Within r2SCAN+U, the (100) surface of SnVO4 (space group Cmmm) (ending in O over SnVO2) is found to have a surface energy per unit area of 1.28 J/m2. Zn3S2Se (11-20) (space group P3m1) (3.9 Å film) was studied in TPSS (remark: doubtful: it includes the strain energy of another functional's geometry), where its surface energy per unit area equals 0.27 J/m2. PtIrGe2 (0 1 0) (space group P2_1/m) (3.7 Å film) was studied in r²SCAN, where its surface energy per unit area equals 1.11 J/m2. Ag6Pd (0001) (space group R-3m) was studied in r²SCAN, where its surface energy per unit area equals 1.06 J/m2.